hafnium zirconium carbide Hf4ZrC4 [C2/m] by DFT-r2SCAN → formation energy per atom -1.00 eV atom⁻¹
C16H14N4O6 [C2/c] by r2SCAN+rVV10 shifted to the HSE06 gap → refractive index in the long-wavelength limit 1.84, high-frequency dielectric constant ε_∞ 3.39, index of refraction at 589 nm 1.95, long-wavelength birefringence 0.495, double refraction for 589 nm light 0.646, direct absorption onset at α = 1 μm⁻¹ 2.41 eV
tulameenite (FePt2Cu), (1 0 2) surface by DFT-r2SCAN → E_vac − E_F 5.04 eV
K3Zn2SnF9 [P-3m1] by DFT-r2SCAN → electron occupation of the 5p subshell per tin atom 0.7, centre of gravity of the occupied Sn 5p states with respect to the top of the valence band -5.20 eV, electron occupation of the 2p subshell per fluorine atom 5.7, centre of gravity of the occupied F 2p states with respect to the top of the valence band -4.35 eV
ordered NiSe0.5S0.5 [Cmm2] by DFT-r2SCAN → absorption cross section per unit volume of a small sphere in water from 400 to 700 nm 41 μm²/μm³, absorption cross section per unit volume of a small sphere in water from 700 to 1350 nm 7.6 μm²/μm³
potassium thallium aluminum fluoride KTl2AlF6 [Fm-3m] by r2SCAN+rVV10 → bulk modulus 53 GPa
Bi2CuSbSe5 [Cmc21] by r2SCAN+rVV10 → energy above the ground-state hull 47 meV atom⁻¹, energy of cohesion 3.14 eV atom⁻¹, D_calc 7.12 g cm⁻³, formation energy per atom including spin-orbit coupling -0.258 eV atom⁻¹
V3Rh2Pt [Imma] by r2SCAN + spin-orbit coupling → local orbital moment on Pt for spin quantisation along the c axis -0.007 μ_B, Pt orbital moment for magnetization along the b axis 0.009 μ_B
YSc2CBi [P4/mmm] by DFT-r2SCAN → bare conduction-electron plasma energy E_p 4.22 eV, smallest eigenvalue of the unscreened plasma frequency tensor 4.16 eV, lowest plasmon energy 15.03 eV, opaque-surface solar absorptance α_sol 53 %, visible light transmission (VLT) through a 10 nm film 48 %, hyperbolic bandwidth 0.00 eV
Sr2TbCu2GaO7 [Ima2] by r2SCAN+U → magnitude of the Cu quadrupole coupling constant 52.2 MHz, Cu NQR frequency ν_NQR (highest line) 26.1 MHz, electric field gradient V_zz at Ga -9.28 ×10²¹ V/m², quadrupole asymmetry parameter for gallium 0.19, magnitude of the Ga quadrupole coupling constant 38.4 MHz, Ga NQR frequency ν_NQR (highest line) 19.3 MHz
InSbTe2 [R3m], electron carriers by r2SCAN + spin-orbit coupling (remark: The undoped crystal's own electrons and holes change the coefficient by 10 μV/K or more up to 10²⁰ per cm³ at 300 K, up to 10²⁰ at 600 K and up to 10²⁰ at 900 K, and the second set's often at heavier doping and lower temperature too. Those values, of which some even have their sign reversed, hang on the overlap, and on giving electrons and holes the same relaxation time. r2SCAN can close a real gap. HSE06 gives these bands no gap) → Seebeck coefficient α for a doping density of 1e+18/cm³ at room temperature 14 μV K⁻¹, Seebeck coefficient α for a doping density of 1e+19/cm³ at room temperature 7 μV K⁻¹, Seebeck coefficient α for a doping density of 1e+20/cm³ at room temperature -44 μV K⁻¹, Seebeck coefficient α for a doping density of 1e+21/cm³ at room temperature -42 μV K⁻¹
PrNbO4(110) [C2/c] grown on BiVO4(110) [C2/c], lattice match 3 by r2SCAN+rVV10 → ideal work of separation (W_sep) 1.16 J/m^2, shortest interatomic distance across the interface 2.19 Å, interface dipole -1.72 eV
Nb-Au-Sn compound Nb2AuSn [I4/mmm] by PBEsol + spin-orbit coupling → resistivity ρ at 300 K 14.0 μΩ-cm
lanthanum nickel silicide La3Ni3Si [C2/m] by DFT-r2SCAN → reflectance at a wavelength of 450 nm 52 %, reflectance at a wavelength of 550 nm 53 %, reflectance at a wavelength of 633 nm 57 %, reflectance at a wavelength of 650 nm 57 %
Sm-Ru compound SmRu2 [Fd-3m] by DFT-r2SCAN → density of electronic states at ε_F 0.88 per eV per atom
MgAu2SiTe4 [I-42m] by TASK → conduction-band effective mass 0.10 m_e